When Sr$_{12}$P$_{5}$N$_{2}$ (C2/m) is calculated with r2SCAN+rVV10, the plasma frequency ω$_{p}$ is 1.01 eV, the Fermi-surface rms average of v$_{F}$ is 2.59 ×10⁵ m/s, the ρ$_{0λ}$ product is 139 ×10⁻¹⁶ Ω m², the lowest plasma frequency ω$_{p}$ is 0.95 eV, the largest principal plasma frequency is 1.07 eV and the resistivity × MFP along the best axis is 110 ×10⁻¹⁶ Ω m².

When CuAuSi2 (P2/m) is calculated with r2SCAN, the spectral reflectance R(λ) at 450 nm is 49 %, the spectral reflectance R(λ) at 550 nm is 44 %, the spectral reflectance R(λ) at 633 nm is 44 % and the spectral reflectance R(λ) at 650 nm is 44 %.